Calculated properties

When electrons in Cs2PdF6 in Fm-3m is calculated with HSE06+SOC, the maximum power factor per unit relaxation time (PF/τ) at 300 K is 12 ×10¹⁰ W/(m K² s), the maximum power factor per unit relaxation time (PF/τ) at 600 K is 13 ×10¹⁰ W/(m K² s) and the maximum power factor per unit relaxation time (PF/τ) at 900 K is 11 ×10¹⁰ W/(m K² s).
When hole carriers in ordered Mg0.25Hg0.75Te in I-42m is calculated with HSE06+SOC, the maximum power factor per unit relaxation time (PF/τ) at 300 K is 5.5 ×10¹⁰ W/(m K² s), the maximum power factor per unit relaxation time (PF/τ) at 600 K is 15 ×10¹⁰ W/(m K² s) and the maximum power factor per unit relaxation time (PF/τ) at 900 K is 29 ×10¹⁰ W/(m K² s).
We ran HSE06+SOC on electron carriers in Ca2Sb2O2Se3 in C2/m and found that its maximum power factor per unit relaxation time (PF/τ) at 300 K is 19 ×10¹⁰ W/(m K² s), its maximum power factor per unit relaxation time (PF/τ) at 600 K is 54 ×10¹⁰ W/(m K² s) and its maximum power factor per unit relaxation time (PF/τ) at 900 K is 84 ×10¹⁰ W/(m K² s).
We ran HSE06+SOC on hole carriers in half-Heusler ScRhTe and found that its maximum power factor per unit relaxation time (PF/τ) for Seebeck magnitudes ≥ 100 μV/K at 600 K is 16 ×10¹⁰ W/(m K² s) and its maximum power factor per unit relaxation time (PF/τ) for Seebeck magnitudes ≥ 100 μV/K at 900 K is 37 ×10¹⁰ W/(m K² s).
We ran HSE06+SOC on electrons in Pt2NiGe in Fmmm and found that its maximum power factor per unit relaxation time (PF/τ) at 300 K is 1.7 ×10¹⁰ W/(m K² s), its maximum power factor per unit relaxation time (PF/τ) at 600 K is 3.5 ×10¹⁰ W/(m K² s) and its maximum power factor per unit relaxation time (PF/τ) at 900 K is 6.3 ×10¹⁰ W/(m K² s).
When hole carriers in La2TeO6 (lanthanum orthotellurate) in P212121 is calculated with HSE06+SOC (remark: The holes are so heavy that they may hop rather than move in bands, which the calculation assumes), the maximum power factor per unit relaxation time (PF/τ) at 300 K is 7.0 ×10¹⁰ W/(m K² s), the maximum power factor per unit relaxation time (PF/τ) at 600 K is 6.7 ×10¹⁰ W/(m K² s) and the maximum power factor per unit relaxation time (PF/τ) at 900 K is 6.6 ×10¹⁰ W/(m K² s).
We ran r²SCAN+SOC on hole carriers in Ag2MgGeS4 in Pmn21 and found that its maximum power factor per unit relaxation time (PF/τ) at 300 K is 11 ×10¹⁰ W/(m K² s), its maximum power factor per unit relaxation time (PF/τ) at 600 K is 25 ×10¹⁰ W/(m K² s) and its maximum power factor per unit relaxation time (PF/τ) at 900 K is 33 ×10¹⁰ W/(m K² s).
We ran HSE06+SOC on electron carriers in chalcopyrite MgSnP2 and found that its maximum power factor per unit relaxation time (PF/τ) for Seebeck magnitudes ≥ 100 μV/K at 300 K is 1.6 ×10¹⁰ W/(m K² s).
We ran HSE06+SOC on electron carriers in BiScTe3 in R3m and found that its maximum power factor per unit relaxation time (PF/τ) for Seebeck magnitudes ≥ 100 μV/K at 300 K is 1.7 ×10¹⁰ W/(m K² s) and its maximum power factor per unit relaxation time (PF/τ) for Seebeck magnitudes ≥ 100 μV/K at 600 K is 6.6 ×10¹⁰ W/(m K² s).
When electrons in Li4Be3(PO4)3Cl in P-43n is calculated with HSE06+SOC, the maximum power factor per unit relaxation time (PF/τ) at 300 K is 3.0 ×10¹⁰ W/(m K² s), the maximum power factor per unit relaxation time (PF/τ) at 600 K is 8.7 ×10¹⁰ W/(m K² s) and the maximum power factor per unit relaxation time (PF/τ) at 900 K is 16 ×10¹⁰ W/(m K² s).
We ran r²SCAN+SOC on hole carriers in HfS2 (hafnium disulphide) in P21/m and found that its maximum power factor per unit relaxation time (PF/τ) at 300 K is 16 ×10¹⁰ W/(m K² s), its maximum power factor per unit relaxation time (PF/τ) at 600 K is 43 ×10¹⁰ W/(m K² s) and its maximum power factor per unit relaxation time (PF/τ) at 900 K is 67 ×10¹⁰ W/(m K² s).
We ran r²SCAN+SOC on electron carriers in 2H-elemental silicon (remark: The undoped crystal's own electrons and holes change the coefficient by 10 μV/K or more up to 10¹⁸ per cm³ at 600 K and up to 10¹⁹ at 900 K, and the second set's often at heavier doping and lower temperature too. Those values hang on the gap, and on giving electrons and holes the same relaxation time. r2SCAN usually makes a gap too narrow. HSE06 gives these bands a gap of 0.95 eV) and found that its maximum power factor per unit relaxation time (PF/τ) at 300 K is 28 ×10¹⁰ W/(m K² s), its maximum power factor per unit relaxation time (PF/τ) at 600 K is 84 ×10¹⁰ W/(m K² s) and its maximum power factor per unit relaxation time (PF/τ) at 900 K is 150 ×10¹⁰ W/(m K² s).
When hole carriers in CaLaCuSe2S in Cmcm is calculated with HSE06+SOC, the maximum power factor per unit relaxation time (PF/τ) for Seebeck magnitudes ≥ 100 μV/K at 300 K is 6.0 ×10¹⁰ W/(m K² s).
When hole carriers in ScNbSi2O8 in I-4m2 is calculated with r²SCAN+SOC, the maximum power factor per unit relaxation time (PF/τ) at 300 K is 8.7 ×10¹⁰ W/(m K² s), the maximum power factor per unit relaxation time (PF/τ) at 600 K is 27 ×10¹⁰ W/(m K² s) and the maximum power factor per unit relaxation time (PF/τ) at 900 K is 45 ×10¹⁰ W/(m K² s).
We ran r²SCAN+SOC on hole carriers in CaMgS2 in R-3m and found that its maximum power factor per unit relaxation time (PF/τ) at 300 K is 9.8 ×10¹⁰ W/(m K² s), its maximum power factor per unit relaxation time (PF/τ) at 600 K is 30 ×10¹⁰ W/(m K² s) and its maximum power factor per unit relaxation time (PF/τ) at 900 K is 51 ×10¹⁰ W/(m K² s).
We ran r²SCAN+SOC on hole carriers in SrP3 in C2/m (remark: The undoped crystal's own electrons and holes change the coefficient by 10 μV/K or more up to 10¹⁹ per cm³ at 300 K, up to 10²⁰ at 600 K and up to 10²⁰ at 900 K, and the second set's often at heavier doping and lower temperature too. Those values hang on the gap, and on giving electrons and holes the same relaxation time. r2SCAN can close a real gap. HSE06 gives these bands a gap of 0.31 eV) and found that its maximum power factor per unit relaxation time (PF/τ) at 300 K is 7.3 ×10¹⁰ W/(m K² s), its maximum power factor per unit relaxation time (PF/τ) at 600 K is 18 ×10¹⁰ W/(m K² s) and its maximum power factor per unit relaxation time (PF/τ) at 900 K is 25 ×10¹⁰ W/(m K² s).
We ran r²SCAN+SOC on electron carriers in TlSmS2 in R-3m and found that its maximum power factor per unit relaxation time (PF/τ) at 300 K is 27 ×10¹⁰ W/(m K² s), its maximum power factor per unit relaxation time (PF/τ) at 600 K is 68 ×10¹⁰ W/(m K² s) and its maximum power factor per unit relaxation time (PF/τ) at 900 K is 110 ×10¹⁰ W/(m K² s).
When electron carriers in SrLa2O4 in Fd-3m is calculated with r²SCAN+SOC, the maximum power factor per unit relaxation time (PF/τ) for Seebeck magnitudes ≥ 100 μV/K at 300 K is 5.8 ×10¹⁰ W/(m K² s).
We ran r²SCAN+SOC on electrons in La2Ti2O7 in Cmc21 and found that its maximum power factor per unit relaxation time (PF/τ) at 300 K is 7.7 ×10¹⁰ W/(m K² s), its maximum power factor per unit relaxation time (PF/τ) at 600 K is 18 ×10¹⁰ W/(m K² s) and its maximum power factor per unit relaxation time (PF/τ) at 900 K is 26 ×10¹⁰ W/(m K² s).
When electron carriers in Ca2GeO4 (dicalcium germanate) in Pnma is calculated with HSE06+SOC, the maximum power factor per unit relaxation time (PF/τ) at 300 K is 2.8 ×10¹⁰ W/(m K² s), the maximum power factor per unit relaxation time (PF/τ) at 600 K is 7.8 ×10¹⁰ W/(m K² s) and the maximum power factor per unit relaxation time (PF/τ) at 900 K is 14 ×10¹⁰ W/(m K² s).
When hole carriers in La3AgGeS7 in P63 is calculated with HSE06+SOC, the maximum power factor per unit relaxation time (PF/τ) at 300 K is 7.2 ×10¹⁰ W/(m K² s), the maximum power factor per unit relaxation time (PF/τ) at 600 K is 13 ×10¹⁰ W/(m K² s) and the maximum power factor per unit relaxation time (PF/τ) at 900 K is 15 ×10¹⁰ W/(m K² s).
When electron carriers in Ca2HfO4 in Pbam is calculated with HSE06+SOC, the maximum power factor per unit relaxation time (PF/τ) at 300 K is 3.7 ×10¹⁰ W/(m K² s), the maximum power factor per unit relaxation time (PF/τ) at 600 K is 10 ×10¹⁰ W/(m K² s) and the maximum power factor per unit relaxation time (PF/τ) at 900 K is 19 ×10¹⁰ W/(m K² s).
When hole carriers in ordered Mg0.5Hg0.5S in Cm is calculated with HSE06+SOC, the maximum power factor per unit relaxation time (PF/τ) for Seebeck magnitudes ≥ 100 μV/K at 300 K is 7.8 ×10¹⁰ W/(m K² s).
We ran r²SCAN+SOC on holes in CsLiSO4 in Pnma and found that its maximum power factor per unit relaxation time (PF/τ) at 300 K is 10 ×10¹⁰ W/(m K² s) and its maximum power factor per unit relaxation time (PF/τ) at 600 K is 13 ×10¹⁰ W/(m K² s).
We ran r²SCAN+SOC on electron carriers in Mg2ZnP2 in P3m1 and found that its maximum power factor per unit relaxation time (PF/τ) at 300 K is 15 ×10¹⁰ W/(m K² s), its maximum power factor per unit relaxation time (PF/τ) at 600 K is 48 ×10¹⁰ W/(m K² s) and its maximum power factor per unit relaxation time (PF/τ) at 900 K is 90 ×10¹⁰ W/(m K² s).
We ran r²SCAN+SOC on electron carriers in SrCaGe in Pnma (remark: The undoped crystal's own electrons and holes change the coefficient by 10 μV/K or more up to 10¹⁸ per cm³ at 900 K, and the second set's often at heavier doping and lower temperature too. Those values hang on the gap, and on giving electrons and holes the same relaxation time. r2SCAN usually makes a gap too narrow) and found that its maximum power factor per unit relaxation time (PF/τ) at 300 K is 7.1 ×10¹⁰ W/(m K² s), its maximum power factor per unit relaxation time (PF/τ) at 600 K is 22 ×10¹⁰ W/(m K² s) and its maximum power factor per unit relaxation time (PF/τ) at 900 K is 36 ×10¹⁰ W/(m K² s).
We ran r²SCAN+SOC on hole carriers in CaMgP2O7 (calcium magnesium diphosphate) in P-1 (remark: The holes are so heavy that they may hop rather than move in bands, which the calculation assumes) and found that its maximum power factor per unit relaxation time (PF/τ) at 300 K is 6.6 ×10¹⁰ W/(m K² s), its maximum power factor per unit relaxation time (PF/τ) at 600 K is 4.9 ×10¹⁰ W/(m K² s) and its maximum power factor per unit relaxation time (PF/τ) at 900 K is 4.2 ×10¹⁰ W/(m K² s).
When electron carriers in Sb2OTe2 in C2/m is calculated with r²SCAN+SOC (remark: The undoped crystal's own electrons and holes change the coefficient by 10 μV/K or more up to 10¹⁹ per cm³ at 300 K, up to 10²⁰ at 600 K and up to 10²⁰ at 900 K, and the second set's often at heavier doping and lower temperature too. Those values hang on the gap, and on giving electrons and holes the same relaxation time. r2SCAN usually makes a gap too narrow. HSE06 gives these bands a gap of 0.35 eV), the maximum power factor per unit relaxation time (PF/τ) at 300 K is 16 ×10¹⁰ W/(m K² s), the maximum power factor per unit relaxation time (PF/τ) at 600 K is 28 ×10¹⁰ W/(m K² s) and the maximum power factor per unit relaxation time (PF/τ) at 900 K is 34 ×10¹⁰ W/(m K² s).
We ran r²SCAN+SOC on electron carriers in Mg2SnF6 in P-31m and found that its maximum power factor per unit relaxation time (PF/τ) at 300 K is 15 ×10¹⁰ W/(m K² s), its maximum power factor per unit relaxation time (PF/τ) at 600 K is 35 ×10¹⁰ W/(m K² s) and its maximum power factor per unit relaxation time (PF/τ) at 900 K is 48 ×10¹⁰ W/(m K² s).
We ran r²SCAN+SOC on hole carriers in cubic double perovskite PMW and found that its maximum power factor per unit relaxation time (PF/τ) at 300 K is 15 ×10¹⁰ W/(m K² s), its maximum power factor per unit relaxation time (PF/τ) at 600 K is 53 ×10¹⁰ W/(m K² s) and its maximum power factor per unit relaxation time (PF/τ) at 900 K is 90 ×10¹⁰ W/(m K² s).
When electron carriers in ZrCu2P2 in P-3m1 is calculated with r²SCAN+SOC (remark: The undoped crystal's own electrons and holes change the coefficient by 10 μV/K or more up to 10²¹ per cm³ at 300 K, up to 10²¹ at 600 K and up to 10²¹ at 900 K, and the second set's often at heavier doping and lower temperature too. Those values hang on the overlap, and on giving electrons and holes the same relaxation time. r2SCAN can close a real gap. HSE06 gives these bands no gap), the maximum power factor per unit relaxation time (PF/τ) at 300 K is 0.35 ×10¹⁰ W/(m K² s), the maximum power factor per unit relaxation time (PF/τ) at 600 K is 1.2 ×10¹⁰ W/(m K² s) and the maximum power factor per unit relaxation time (PF/τ) at 900 K is 2.4 ×10¹⁰ W/(m K² s).
We ran r²SCAN+SOC on hole carriers in CdPo (cadmium polonide) in F-43m (remark: The undoped crystal's own electrons and holes change the coefficient by 10 μV/K or more up to 10¹⁹ per cm³ at 300 K, up to 10¹⁹ at 600 K and up to 10²⁰ at 900 K, and the second set's often at heavier doping and lower temperature too. Those values, of which some even have their sign reversed, hang on the gap, and on giving electrons and holes the same relaxation time. r2SCAN can close a real gap. HSE06 gives these bands no gap) and found that its maximum power factor per unit relaxation time (PF/τ) at 300 K is 3.9 ×10¹⁰ W/(m K² s), its maximum power factor per unit relaxation time (PF/τ) at 600 K is 11 ×10¹⁰ W/(m K² s) and its maximum power factor per unit relaxation time (PF/τ) at 900 K is 21 ×10¹⁰ W/(m K² s).